Simulation summary

Compound	Symmetry	Case	Theory	Isochoric volumetric heat capacity [MJ/(m³ K)]
Rb2B12H12	Fm-3	at 300 K	r2SCAN meta-GGA	1.29